compound; space group; method; result
Mg3VO4; P2/c; r²SCAN+rVV10; conventional cell volume (Z = 2) 150.0 Å³
Cu2Sb-type manganese aluminum germanide; P4/nmm, No. 129; MACE-MPA-0 (machine-learned potential); "unit-cell volume 88.23 Å³; number of atoms in the cell 6"